Calculated properties

Within LDA, a V_Ge× center (site 5 of 5) in SnGe9 (tin germanide) (space group Imm2, orthorhombic) (calculated in a cell of 30 atoms) is found to have a density of electronic states g(E) within roughly 0.4 eV on either side of the Fermi level of 0.227 states/eV per atom.
Within r²SCAN, a Ge_Al center (6-fold site) in Ti-Al compound Ti6Al7 (space group R-3m, rhombohedral) (1 of 28 replaced) is found to have a density of electronic states g(E) within roughly 0.4 eV on either side of the Fermi level of 0.575 states/eV per atom.